Computed values

1. Al3O4(OH) (Cc), compare: mixture: BEEF-vdW against the same mixture relaxed again formation energy from competing phases (BEEF-vdW) 40 meV/atom